Simulation summary

Formula & Space group & Functional & Result \\
\hline
monoclinic KCoTaSe3 & #11 & DFT-r2SCAN & band center ε_4p − E_F of occupied Se states -4.02 eV \\
monoclinic EuSc2Te4 & #10 & r²SCAN+rVV10 & band center ε_5s − E_F of occupied Te states -11.31 eV; 5p orbital population per Te atom (occupied states) 4.6; band center ε_5p − E_F of occupied Te states -2.91 eV \\
tetragonal LaCrFeP2 & #119 & DFT-r2SCAN & band center ε_3d − E_F of occupied Fe states -2.54 eV; 3p orbital population per P atom (occupied states) 3.7; band center ε_3p − E_F of occupied P states -4.25 eV \\
rhombohedral ordered YTe0.5Se0.5 & #160 & r²SCAN+rVV10 & band center ε_4p − E_F of occupied Se states -5.42 eV \\
Y6Ge2SbTe3 & C2/m & r²SCAN+rVV10 & band center ε_5p − E_F of occupied Te states -3.92 eV \\
monoclinic Y6Sb5Se & #12 & r²SCAN+rVV10 & band center ε_4p − E_F of occupied Se states -4.52 eV \\
orthorhombic KGdAuSe3 & #63 & r²SCAN+rVV10 & band center ε_5d − E_F of occupied Au states -3.95 eV; 4p orbital population per Se atom (occupied states) 4.7; band center ε_4p − E_F of occupied Se states -2.05 eV \\
monoclinic AgBiGeTe3 & #11 & r²SCAN+rVV10 & band center ε_5p − E_F of occupied Te states -2.72 eV \\